Simulation summary

When LuOAt (space group P4/nmm, No. 129) is calculated with r²SCAN + spin-orbit coupling, the valence spin splitting is 0.00 meV, the valence spin splitting coefficient α is 0.00 eV Å, the conduction spin splitting is 0.00 meV and the conduction spin splitting coefficient α is 0.00 eV Å.
When UNiC₂ (space group P4/nmm, No. 129) is calculated with DFT (r2SCAN), the interband ε2 (0.5 eV) is 34, the interband ε2 (0.75 eV) is 41, the interband ε2 (1 eV) is 35, the interband ε2 (1.25 eV) is 32, the interband ε2 (1.5 eV) is 28 and the interband ε2 (2 eV) is 21.
We ran DFT (r2SCAN) on Cu₂HgGeSe₃S (space group Cm, No. 8) and found that its elastic constant (C44) is 34.7 GPa, its elastic constant (C55) is 34.8 GPa, its elastic constant (C66) is 16.2 GPa, its elastic constant (C15) is -0.8 GPa, its elastic constant (C25) is 0.2 GPa and its elastic constant (C35) is -1.2 GPa.
When LiGd2RuO6 (space group P21/c) is calculated with DFT (r2SCAN), the field gradient Vzz (Li) is -0.096 ×10²¹ V/m², the field gradient's asymmetry (Li) is 0.51, the quadrupole coupling size (Li) is 0.093 MHz, the highest NQR line (Li) is 0.048 MHz, the field gradient Vzz (Gd) is -13.8 ×10²¹ V/m² and the field gradient's asymmetry (Gd) is 0.40.
We ran DFT (r2SCAN) on CeSe₂I₂ (space group C2/m, No. 12) and found that its r2SCAN gap without the coupling is 0.73 eV.
When Tl₂CuCrBr₆ (space group Fm3̄m, No. 225) is calculated with hybrid DFT (HSE06), the theoretical least direct gap is 2.03 eV and the theoretical band gap with spin-orbit coupling is 1.53 eV.
When Pm-3m TmAu(111) on Fm-3m RbH(100) is calculated with r²SCAN+rVV10 (remark: this method failed a lab check: work of separation), the work of separation is 0.80 J/m².
We ran r²SCAN + spin-orbit coupling on C10H8AgN3O2 (space group P2/c) (remark: The undoped crystal's own electrons and holes change the coefficient by 10 μV/K or more up to 10¹⁹ per cm³ at 900 K, and the second set's often at heavier doping and lower temperature too. Those values hang on the gap, and on giving electrons and holes the same relaxation time. r2SCAN usually makes a gap too narrow. HSE06 gives these bands a gap of 2.16 eV) and found that its undoped conductivity over relaxation time (best conducting, 600 K) is 0.0010 ×10¹⁸ per Ω m s, its undoped conductivity over relaxation time (best conducting, 900 K) is 0.047 ×10¹⁸ per Ω m s, its undoped conductivity over relaxation time (second, 600 K) is 0.00033 ×10¹⁸ per Ω m s, its undoped conductivity over relaxation time (third, 600 K) is 8.6e-05 ×10¹⁸ per Ω m s and its undoped conductivity over relaxation time (third, 900 K) is 0.0039 ×10¹⁸ per Ω m s.
We ran DFT (r2SCAN) on MgTi2V (space group P4/mmm) and found that its mean Bader basin volume (Mg) is 8.8 Å³, its mean Bader basin volume (Ti) is 19.2 Å³ and its mean Bader basin volume (V) is 21.5 Å³.
We ran r²SCAN+U on Fe₂TiO₄ (space group C2/c, No. 15) and found that its elastic constant (C46) is 5.8 GPa.
When GeSe (space group R3̄m, No. 166) is calculated with vdW-DF3-opt2, the lowest optical phonon at the zone centre (negative if imaginary) is 68.97 cm⁻¹.
We ran DFT (r2SCAN) on a-Fe–Co–Ta–B (55 at.% Fe, 13 at.% Co, 7 at.% Ta and 25 at.% B) (remark: a learned potential made the glass) and found that its density is 8.537 g/cm³, its mean coordination is 12.1, its mean bond length is 2.463 Å and its formation energy is -0.0304 eV/atom.
We ran r²SCAN-L on PbHg4SeTe4 (space group Imm2) and found that its mean electron effective mass is 0.32 m_e.
We ran DFT (r2SCAN) on CsRbCu₂SSe (space group Amm2, No. 38) (1 + 1 superlattice) and found that its formation energy is -0.9 eV/atom.
When thiospinel MgCr₂S₄ is calculated with hybrid DFT (HSE06), the net magnetic moment is 0.9 μB/atom.
When P-3m1 BaMg2As2(10-11) on R3m GeTe(11-20) is calculated with r²SCAN+rVV10, the work of separation is 0.581 J/m², the shortest distance across is 2.67 Å and the interface dipole is -1.28 eV.